DFT results

Within HSE06, interstitial Mg in amorphous Y2O3 (mean over sites) (remark: this method failed its lab check; a learned potential made the glass; only 3 of 6 sites gave a value) is found to have a U_eff = E(q+1) + E(q−1) − 2E(q) at q = +1 of 0.11 eV.

A vanadium-on-aluminum substitution in glassy O-Al (40 at.% Al, balance O) (arithmetic mean over sites) was studied in HSE06 (remark: this method failed its lab check; a learned potential made the glass), where its U_eff = E(q+1) + E(q−1) − 2E(q) at q = +1 equals 1.50 eV and its U_eff = E(q+1) + E(q−1) − 2E(q) at q = 0 equals 2.28 eV.

A nickel-on-gallium substitution in glassy O-In-Ga-Zn (14.3 at.% In, 14.3 at.% Ga and 14.3 at.% Zn, balance O) (arithmetic mean over sites) was studied in HSE06 (remark: this method failed its lab check; a learned potential made the glass; only 3 of 6 sites gave a value), where its U_eff = E(q+1) + E(q−1) − 2E(q) at q = 0 equals 1.20 eV.

Within HSE06, nickel in an interstitial position in glassy Si-N-O (40 at.% N and 20 at.% O, balance Si) (arithmetic mean over sites) (remark: this method failed its lab check in oxides; a learned potential made the glass) is found to have a U_eff = E(q+1) + E(q−1) − 2E(q) at q = +1 of 1.98 eV.

Chlorine in an interstitial position in glassy O-Zr-Si (16.7 at.% Zr and 16.7 at.% Si, balance O) (arithmetic mean over sites) was studied in HSE06 (remark: this method failed its lab check; a learned potential made the glass), where its U_eff = E(q+1) + E(q−1) − 2E(q) at q = 0 equals -0.82 eV.

Within HSE06, a gallium-on-silicon substitution in glassy O-Hf-Si (16.7 at.% Hf and 16.7 at.% Si, balance O) (arithmetic mean over sites) (remark: this method failed its lab check; a learned potential made the glass; only 3 of 6 sites gave a value) is found to have a U_eff = E(q+1) + E(q−1) − 2E(q) at q = -2 of -0.98 eV.

Boron in an interstitial position in glassy SiN (atomic ratio Si:N = 42.9:57.1) (arithmetic mean over sites) was studied in HSE06 (remark: this method failed its lab check in oxides; a learned potential made the glass), where its U_eff = E(q+1) + E(q−1) − 2E(q) at q = +2 equals -0.69 eV.